* Mg2GeO4 in Imma, Li_Mg, 4e site (0, 0.25, 0.64): r²SCAN with HSE06 band edges (remark: further charges may be stable) zero phonon line (electron capture at charge 0) 3.26 eV, relaxation energy (electron capture at charge 0) 1.35 eV, mean phonon energy (electron capture at charge 0) 66 meV, lower bound on the Huang Rhys factor (electron capture at charge 0) 20.5, classical barrier to nonradiative capture (electron capture at charge 0) 0.67 eV, emission peak if radiative (electron capture at charge 0) 1.91 eV
* cubic perovskite CaCsF3 in Pm-3m, Ca_Cs: r²SCAN with HSE06 band edges zero phonon line (hole capture at charge 0) 8.04 eV, relaxation energy (hole capture at charge 0) 1.89 eV, mean phonon energy (hole capture at charge 0) 30 meV, lower bound on the Huang Rhys factor (hole capture at charge 0) 63.5, emission peak if radiative (hole capture at charge 0) 6.15 eV
* scheelite VLuO4, H_i: r²SCAN with HSE06 band edges zero phonon line (hole capture at charge 0) 2.94 eV, relaxation energy (hole capture at charge 0) 0.88 eV, mean phonon energy (hole capture at charge 0) 77 meV, lower bound on the Huang Rhys factor (hole capture at charge 0) 11.4, classical barrier to nonradiative capture (hole capture at charge 0) 1.20 eV, emission peak if radiative (hole capture at charge 0) 2.06 eV
* CuY3SiS7 in P63, P_Si: r²SCAN with HSE06 band edges (remark: further charges may be stable) zero phonon line (hole capture at charge -3) 2.50 eV, relaxation energy (hole capture at charge -3) 0.53 eV, emission peak if radiative (hole capture at charge -3) 1.97 eV, emission width at 300 K (hole capture at charge -3) 0.41 eV